1. LaNiBi in F-43m, No. 216: r2SCAN (remark: signs depend on the cell's orientation) electro-optic coefficient r41 3.16 pm/V
2. lanthanum disilicate in P1, No. 1: r2SCAN (remark: signs depend on the cell's orientation) electro-optic coefficient r11 1.01 pm/V, electro-optic coefficient r21 -0.95 pm/V, electro-optic coefficient r22 -0.92 pm/V, electro-optic coefficient r33 0.79 pm/V, electro-optic coefficient r51 -0.63 pm/V, electro-optic coefficient r62 -0.55 pm/V
3. stannite copper zinc silicon selenide: r2SCAN (remark: signs depend on the cell's orientation) electro-optic coefficient r63 1.90 pm/V, electro-optic coefficient r41 1.89 pm/V
4. Ag2BeSiSe4 in I-4: r2SCAN (remark: signs depend on the cell's orientation) electro-optic coefficient r41 -2.98 pm/V, electro-optic coefficient r63 -2.43 pm/V, electro-optic coefficient r13 -0.85 pm/V, electro-optic coefficient r51 -0.57 pm/V
5. SrMgH₄ in Cmc2₁, No. 36: r2SCAN (remark: signs depend on the cell's orientation) electro-optic coefficient r33 -2.55 pm/V, electro-optic coefficient r42 -1.44 pm/V, electro-optic coefficient r13 -0.23 pm/V, electro-optic coefficient r23 0.12 pm/V, electro-optic coefficient r51 0.09 pm/V
6. HgP₂ in Pna2₁, No. 33: r2SCAN (remark: signs depend on the cell's orientation) electro-optic coefficient r23 -1.44 pm/V, electro-optic coefficient r51 -1.12 pm/V, electro-optic coefficient r13 -1.08 pm/V, electro-optic coefficient r33 0.98 pm/V, electro-optic coefficient r42 -0.46 pm/V
7. KLiSi₂O₅ in P2₁, No. 4: r2SCAN (remark: signs depend on the cell's orientation) electro-optic coefficient r61 -0.42 pm/V, electro-optic coefficient r52 0.41 pm/V, electro-optic coefficient r12 -0.36 pm/V, electro-optic coefficient r32 -0.33 pm/V, electro-optic coefficient r63 0.33 pm/V
8. ordered Hg₀.₂₅Cd₀.₇₅Te in I-42m, No. 121: r²SCAN and r²SCAN+rVV10 (remark: signs depend on the cell's orientation) electro-optic coefficient r63 9.00 pm/V, electro-optic coefficient r41 8.86 pm/V
9. PtSi3P2 in P1: r2SCAN (remark: signs depend on the cell's orientation) electro-optic coefficient r12 1.37 pm/V, electro-optic coefficient r61 1.14 pm/V, electro-optic coefficient r21 0.77 pm/V, electro-optic coefficient r41 -0.55 pm/V, electro-optic coefficient r52 -0.53 pm/V, electro-optic coefficient r62 0.51 pm/V
10. BaSrMgSi2O7 in P21: r2SCAN (remark: signs depend on the cell's orientation) electro-optic coefficient r43 -0.50 pm/V, electro-optic coefficient r32 -0.34 pm/V, electro-optic coefficient r63 0.30 pm/V, electro-optic coefficient r52 0.28 pm/V, electro-optic coefficient r41 0.17 pm/V, electro-optic coefficient r22 0.12 pm/V
11. La3Y13O24 in C2: r2SCAN (remark: signs depend on the cell's orientation) electro-optic coefficient r52 0.00 pm/V, electro-optic coefficient r63 0.00 pm/V
12. AgAlP₂S₆ in C2, No. 5: r²SCAN and r²SCAN+rVV10 (remark: signs depend on the cell's orientation) electro-optic coefficient r61 1.72 pm/V, electro-optic coefficient r12 1.71 pm/V, electro-optic coefficient r22 -1.53 pm/V, electro-optic coefficient r32 0.61 pm/V, electro-optic coefficient r43 0.17 pm/V, electro-optic coefficient r52 0.04 pm/V
13. ordered Mg₀.₅Cd₀.₅Se in Cm, No. 8: r²SCAN and r²SCAN+rVV10 (remark: signs depend on the cell's orientation) electro-optic coefficient r11 2.58 pm/V, electro-optic coefficient r42 -2.13 pm/V, electro-optic coefficient r23 -2.05 pm/V, electro-optic coefficient r31 -1.29 pm/V, electro-optic coefficient r53 -1.24 pm/V, electro-optic coefficient r62 -1.07 pm/V
14. stannite CuZn₂GaSe₄ in I-42m, No. 121: r2SCAN (remark: signs depend on the cell's orientation) electro-optic coefficient r63 -2.61 pm/V, electro-optic coefficient r41 -2.51 pm/V